Calculated properties

## Ni14VNb in P4/mmm, #123
r2SCAN+SOC results
orbital moments (spins along c, Nb): -0.003 μB
orbital moments (spins along c, V): -0.009 μB

## SnAlFe6 in P4/mmm, #123
r2SCAN+SOC results
orbital moments (spins along a, Sn): 0.002 μB

## Sr2RhO3 in Immm
r2SCAN+SOC results
orbital moments (spins along c, Rh): 0.098 μB

## Co2ZrSc in P4/mmm, #123
r2SCAN+SOC results
orbital moments (spins along c, Co): 0.043 μB
orbital moments (spins along a, Co): 0.043 μB